DFT results

Calculations on Mn$_{2}$TiGa (space group Fm$\bar{3}$m) with DFT (r2SCAN) yield a volume of the conventional unit cell (16 atoms) of 227.8 Å³.

Calculations on Ru$_{2}$CuPtO$_{8}$ (space group Immm) with DFT (r2SCAN) yield a volume of the conventional unit cell of 249.6 Å³ and a number of atoms in the cell of 24.

With PET-OMat-S (machine-learned potential), we obtain for Rh$_{2}$CoCu$_{3}$Ni$_{2}$ (space group Fmm2) a cell volume V of 388.8 Å³ and a number of atoms in the cell of 32.

Calculations on Zn4Si2O7(OH)2·H2O (space group Imm2) with HSEsol yield a cell volume (40 atoms) of 452.0 Å³.

Calculations on FeCo$_{2}$NiB$_{2}$ (space group Fmm2) with DFT-PBEsol yield a conventional cell volume of 203.9 Å³ and a number of formula units Z of 4.

Calculations on Ta3CN2 (space group P-3m1) with MACE-MPA-0 (machine-learned potential) yield a unit cell volume of 132.4 Å³, a number of atoms in the cell of 12 and a volume per atom of 11.03 Å³.

With MACE-MPA-0 (machine-learned potential), we obtain for Cs3RbOCl2 (space group Immm) a volume of the unit cell of 546.7 Å³, a number of atoms in the cell of 14 and a volume per atom of 39.05 Å³.

With DFT-PBEsol, we obtain for perovskite-type Sc$_{3}$BIn a conventional cell volume (Z = 1) of 99.78 Å³.

With PET-OMAD-S+D3(BJ) (machine-learned potential), we obtain for Zn$_{2}$TeSe (space group P$\bar{4}$m2) a unit-cell volume of 97.08 Å³ and a number of atoms in the cell of 4.

Calculations on TeMoO$_{6}$ (space group P4/mbm) with CHGNet 0.3.0 (machine-learned potential) yield a unit cell volume (16 atoms) of 219.8 Å³ and a volume per atom of 13.74 Å³.

With DFT (r2SCAN), we obtain for NaLuAg$_{6}$O$_{8}$ (space group Pm$\bar{3}$) a unit cell volume (Z = 1) of 213.0 Å³ and a volume per atom of 13.31 Å³.

Calculations on Li$_{3}$AcSb$_{2}$ (space group P$\bar{3}$m1) with PET-OMat-S (machine-learned potential) yield a cell volume V (Z = 1) of 147.4 Å³.